{"formula": "HfPt2S6", "sg": "C2/m, No. 12", "xc": "PBE+D3(BJ)", "unit cell volume (18 atoms) [Å³]": 348.0}
{"formula": "In2Ga2Al3P7", "sg": "R3m, No. 160", "xc": "WC", "unit cell volume (hexagonal axes, 42 atoms) [Å³]": 917.8, "volume per atom [Å³]": 21.85}
{"formula": "ZrPd5Au6", "sg": "Immm, No. 71", "xc": "DFT-r2SCAN", "cell volume V [Å³]": 397.7, "number of formula units Z": 2}
{"formula": "CoAu5", "sg": "Cmmm", "xc": "DFT-r2SCAN", "remark": "not the ground state", "conventional cell volume (12 atoms) [Å³]": 201.0}